formula & space group & method & result \\
\hline
Na4Ni(P2O7)F2 & Imma & r²SCAN+U & theoretical least direct gap 4.88 eV \\
BeFeCrO4 & Pnma & r²SCAN+U & theoretical least direct gap 2.17 eV \\
Ni5O6 & C2/m & HSE06 hybrid DFT & theoretical least direct gap 1.94 eV \\
C11H9F2N3O2 & P21 & HSE06 hybrid DFT & theoretical least direct gap 5.14 eV; theoretical band gap with spin-orbit coupling 5.14 eV \\
GeSbSe & C2/m & HSE06 hybrid DFT & theoretical least direct gap 1.13 eV; theoretical band gap with spin-orbit coupling 0.53 eV \\
Cs$_{2}$RbYF$_{6}$ & Fm-3m, No. 225 & HSE06 hybrid DFT & theoretical least direct gap 8.44 eV; theoretical band gap with spin-orbit coupling 8.38 eV \\
Fe$_{2}$VSe$_{4}$ & C2/m, No. 12 & HSE06 hybrid DFT & theoretical least direct gap 0.40 eV \\
Tl$_{2}$Sc$_{2}$ZrSe$_{6}$ & C2/m, No. 12 & HSE06 hybrid DFT & theoretical least direct gap 1.97 eV; theoretical band gap with spin-orbit coupling 1.23 eV; theoretical least direct gap with spin-orbit coupling 1.89 eV \\
PuO(AsO4) & C2/c & HSE06 hybrid DFT & theoretical least direct gap 2.99 eV \\
KBSe2 & R-3c & r²SCAN+rVV10 & theoretical least direct gap 2.56 eV \\
BiMg$_{2}$SbAs$_{2}$Br$_{4}$ & R3m, No. 160 & HSE06+D3 & theoretical least direct gap 1.71 eV; theoretical band gap with spin-orbit coupling 1.05 eV; density 5.15 g/cm³; energy above competing phases 84 meV/atom \\
BiI$_{2}$Br & C2/m, No. 12 & HSE06 hybrid DFT & theoretical least direct gap 3.05 eV; theoretical band gap with spin-orbit coupling 1.90 eV; theoretical least direct gap with spin-orbit coupling 2.04 eV \\